- GaRh4Fe3 (space group P4/mmm, No. 123): r2SCAN dNN(Fe–Rh) 2.59 Å, dNN(Rh–Ga) 2.59 Å
- SnYOSe2 (space group P4/nmm, No. 129): r²SCAN+rVV10 PDOS(EF) of yttrium 4d orbitals per eV per atom of Y 0.008, PDOS(EF) of tin 5s orbitals per eV per atom of Sn 0.15, PDOS(EF) of tin 5p orbitals per eV per atom of Sn 0.13, PDOS(EF) of oxygen 2p orbitals per eV per atom of O 0.009, PDOS(EF) of selenium 4p orbitals per eV per atom of Se 0.13
- rutile TiO2 (space group P42/mnm), F on O's site next to Mg on Ti's site: HSE06 (remark: sensitive to the host's soft mode; the host may rearrange around F_O–Mg_Ti(+1)) Eb ((F_{O}–Mg_{Ti})[+] from F_{O}[+] + Mg_{Ti}[0], energy released on pairing) 0.32 eV
- Rh4Mg4La3 (space group Immm, No. 71): r2SCAN (remark: metallic, and in good metals electrons carry most of the heat) B/G 3.32, longitudinal sound velocity vL 4.04 km s⁻¹, transverse sound velocity 1.87 km s⁻¹, average acoustic velocity 2.11 km s⁻¹, Debye temperature (ΘD) 226 K, minimum phonon thermal conductivity 0.56 W/m-K
- YFe2GeP (space group I4mm), +2.4% uniaxial strain along [110], other dimensions held: r2SCAN avg. NN distance rNN 2.391 Å, shortest Y–neighbor distance in the first coordination shell 3.035 Å, longest Y bond length in the first coordination shell 3.948 Å
- TaZn2N3 (space group Cmc2_1, No. 36), N_{i}, μi fixed by the host's decomposition phases: r²SCAN with HSE06 band edges defect formation energy with EF halfway between the VBM and CBM 3.25 eV
- In7Pt2Ca (space group I4/mmm, No. 139): r2SCAN electric field gradient Vzz at Ca -0.17 ×10²¹ V/m², EFG asymmetry (Ca) 0.00, Ca quadrupolar coupling magnitude 0.168 MHz, maximum calcium nuclear quadrupole resonance (NQR) frequency 0.036 MHz
- film of PdAs2(100) on monoclinic Ga2O3(100): r²SCAN+rVV10 (remark: this method failed a lab check: work of separation) work of separation per unit area 0.33 J/m^2
- GaLi4Br5 (space group P3m1, No. 156): HSE06 calculated electronic band gap 2.92 eV
- Sr2Te3 (space group P-1, No. 2): r²SCAN+rVV10 magnetization M 0.00 μB per atom
- Cu6GdNaO8 (space group Pm-3, No. 200): HSE06 calculated smallest direct band-gap energy Eg,dir 2.58 eV
- film of ZnAs(010) on Sr3V2O8(01-12): r²SCAN+rVV10 work of separation per unit area 0.75 J/m^2, shortest nearest-neighbour distance across the interface 1.94 Å, dipole potential step across the interface 1.06 eV